Calculated properties

triclinic NaMnO2 [No. 2]; CHGNet 0.3.0 (machine-learned potential); unit cell volume (4 atoms): 45.15 Å³
tetragonal CrFeGe [No. 123]; r2SCAN; unit cell volume: 168.4 Å³; number of formula units Z: 4; volume per atom: 14.03 Å³
LuCo4P2 [P42/mnm]; SevenNet-l3i5 (machine-learned potential); volume of the conventional unit cell: 173.3 Å³; number of formula units Z: 2
rhombohedral In2S3 [No. 148]; PET-OMat-S (machine-learned potential); unit cell volume (hexagonal axes, Z = 6): 718.1 Å³
Si3B18As8Se [P321]; r2SCAN+rVV10; cell volume: 832.2 Å³; number of atoms in the cell: 60
spinel Y2CdSe4; MACE-MPA-0+D3(BJ) (machine-learned potential); cell volume (56 atoms): 1606 Å³
C11H18O4 [P-1]; r2SCAN+rVV10; volume of the conventional unit cell: 528.0 Å³; number of atoms in the cell: 66
orthorhombic K2AgSb [No. 63]; B3PW91; cell volume (Z = 4): 566.5 Å³